Calculated properties

r²SCAN predicts that triclinic Li2Ag4P6O18·2H2O (P-1) has an electric field gradient (EFG) V_zz at lithium nuclei of 0.037 ×10²¹ V/m², a η_Q(Li) of 0.86, a magnitude of C_Q(Li) of 0.036 MHz and a highest-frequency Li NQR line of 0.020 MHz. r²SCAN+rVV10 predicts that Ag2FeSnSe4 (Pmn21) has a volume of 25.9 Å³ per atom.